Calculated properties

crystal	symmetry	system	functional	remark	result
α-TiNBr	Pmmn	at 300 K	r2SCAN+rVV10	-	κ_L along a 18 W m-1 K-1; LTC along the b-axis 12 W m-1 K-1; c-axis lattice thermal conductivity 1.3 W m-1 K-1
MnHfSb2O8	Cmmm	at 300 K	r2SCAN+U	-	frequency below which phonons contribute 50% of κ_L in 100 nm grains 109 cm-1; frequency below which phonons contribute 90% of κ_L in 100 nm grains 277 cm-1
YAsSe	#62	-	r2SCAN + spin-orbit coupling	The undoped crystal's own electrons and holes change the coefficient by 10 μV/K or more up to 10¹⁹ per cm³ at 300 K, up to 10²⁰ at 600 K and up to 10²⁰ at 900 K, and the second set's often at heavier doping and lower temperature too. Those values, of which some even have their sign reversed, hang on the gap, and on giving electrons and holes the same relaxation time. r2SCAN usually makes a gap too narrow	relaxation-time-normalized electrical conductivity of the undoped crystal parallel to the c axis at 300 K 1.1 ×10¹⁸ per Ω m s; relaxation-time-normalized electrical conductivity of the undoped crystal parallel to the c axis at 600 K 5.0 ×10¹⁸ per Ω m s; relaxation-time-normalized electrical conductivity of the undoped crystal parallel to the c axis at 900 K 10 ×10¹⁸ per Ω m s
K4Cu3MgF12	#65	-	r2SCAN+U	-	V_zz at the K nucleus 0.48 ×10²¹ V/m²; K-site field-gradient asymmetry parameter 0.28; K NQCC (absolute value) 0.707 MHz; highest pure quadrupole resonance frequency of potassium 0.358 MHz; V_zz at the Mg nucleus 0.77 ×10²¹ V/m²; Mg-site field-gradient asymmetry parameter 0.61